{"formula": "monoclinic C9H7NO2", "sg": "P2_1", "xc": "r²SCAN+rVV10", "me*[100] [m0]": 2.0, "electron mass parallel to the b-axis [m0]": 13}